GaZn3 (space group No. 221) was studied in r2SCAN, where its energy above the hull (EAH) equals 66 meV atom⁻¹, its cohesive energy per atom equals 1.75 eV/atom, its density of states at the Fermi level equals 0.28 per eV per atom, its unenhanced Sommerfeld coefficient γ equals 2.68 mJ/(mol K²) and its D_calc equals 7.33 g cm⁻³. Within PBEsol+DMFT, CaNiSn (space group P4/nmm) is found to have a Sommerfeld coefficient γ of 6.495 mJ/(mol K²).